Computed values

Cr2Ta [Fd-3m], +2.25% (111) biaxial strain by optB88-vdW => lowest Γ-point phonon frequency excluding acoustic modes (imaginary reported as negative) 138.1 cm-1
Ba6PZn2 [P21/c] by r2SCAN => magnetic moment per atom 0.1 μ_B/atom
terbium chromite [Pnma] by r2SCAN+U => Pugh's ratio B/G 1.98, speed of longitudinal sound waves 6.69 km/s, shear-wave speed cs 3.68 km/s, mean acoustic wave velocity 4.10 km/s, Debye temperature (ΘD) 548 K, minimum lattice thermal conductivity 1.6 W m-1 K-1
La2Mn3O14Sb3 [C2/m] by r2SCAN+U and HSE06 (remark: has imaginary modes) => electronic dielectric constant 4.12, refractive index 2.03, birefringence 0.080, sub-bandgap reflectance 0.116, electronic polarizability 34.0 Å³ per formula unit, highest LO frequency of the IR-active modes 750 cm-1
CH3NH3InI3 [Pm] by r2SCAN+rVV10 => imaginary part of the dielectric constant due to interband transitions at 3 eV 1.9, imaginary part of the dielectric constant due to interband transitions at 5 eV 3.1
InGa4Al3N8 [Cm], B substituting for Al (site 3 of 3), 1 in 9 by HSE06 (remark: doubtful: the cell isn't fully relaxed) => calculated widest DOS gap near the Fermi level EF 3.182 eV, calculated ε(lowest unoccupied) − ε(highest occupied) 3.182 eV
HgZn5S4Te2 [R3], +3% shear strain between [11-20] and [0001] by HSE06 (remark: without LO-TO splitting) => highest Γ-point phonon frequency 309 cm-1
C16H24Mn3N22O10 [P-1] by r2SCAN+rVV10 => closest Mn–O contact distance 2.12 angstrom, closest Mn–N contact distance 2.14 angstrom
FeCo2 [P4/mmm] by r2SCAN => magnetic moment per atom 2.2 μ_B/atom
L21 AlNbRu2 by PBEsol+DMFT => maximum PM-phase persistent d-shell moment 0.022 μ_B, largest unscreened (instantaneous) d-shell local moment 1.649 μ_B
Br8CsPb2V [P-1] by r2SCAN+U+rVV10 => V 3d-band center vs. VBM (occupied states) -1.58 eV, Br 4p orbital occupancy per atom 5.4, Br 4p-band center vs. VBM (occupied states) -1.78 eV
CrZr7 [Cmmm] by MS1 => V/N 22 Å3/atom